First-principles data

Compound	Space group	Functional	Unit cell volume [Å³]	Number of formula units Z
PbSrBaO4	Cmcm	r2SCAN	476.0	4